- CdCu2Se2SiTe2 in C2, #5: GGA-PBEsol conventional cell volume 391.7 Å³, number of atoms in the cell 16
- Ti5WZn2 in I4/mmm: GGA-PBEsol conventional cell volume 248.2 Å³, number of atoms in the cell 16, volume per atom 15.51 Å³
- GeMn16Sn in C2/m, #12: GGA-PBEsol unit cell volume 399.1 Å³, number of formula units Z 2, volume per atom 11.09 Å³
- Li2NaRh3S6 in R-3, #148: HSE12s cell volume (hexagonal axes) 588.1 Å³, number of atoms in the cell 36, volume per atom 16.34 Å³
- AgAu3Cu2 in P4/mmm, #123: GGA-PBEsol unit cell volume 90.32 Å³, number of atoms in the cell 6
- cesium hexachloroplatinate(IV) in Fm-3m, #225: GGA-PBE volume of the unit cell (Z = 4) 1187 Å³
- Ba3Si in P63/mcm, #193: PBE+D3(BJ) unit-cell volume (8 atoms) 425.8 Å³, volume per atom 53.22 Å³
- ordered Si0.5Ge0.5 in P63mc, #186: HSE conventional cell volume 170.9 Å³, number of atoms in the cell 8
- Pb3Si3Sn2 in P3m1, #156: LDA cell volume V 214.3 Å³, number of formula units Z 1
- PdZn8 in I4/mmm, #139: MACE-MPA-0 (machine-learned potential) unit cell volume 262.7 Å³, number of atoms in the cell 18
- Cl4CsRe in P4/mmm, #123: r2SCAN+rVV10 unit cell volume 460.0 Å³, number of formula units Z 2
- BPd3Y in Pm-3m, #221: GGA-PBEsol unit-cell volume (Z = 1) 77.23 Å³